DFT results

Within r²SCAN, Y2Ni3AgGe4 (space group P-4m2) is found to have a ΔE_hull of 46 meV per atom, a cohesive energy of 4.67 eV/atom, a density of states at the Fermi level of 0.41 per eV per atom, a Sommerfeld constant without mass enhancement of 9.8 mJ/(mol K²) and a density ρ of 7.51 g/cm3.